Simulation summary

defect chalcopyrite HgGa2S4, element: Hg | r²SCAN, harmonic, at constant volume | r2SCAN harmonic phonon heat capacity at 298 K 157.5 J/(mol K)
AgCuHgSiS4 (space group Pc, monoclinic) | r²SCAN, harmonic, at constant volume | r2SCAN harmonic phonon heat capacity at 298 K 178.4 J/(mol K)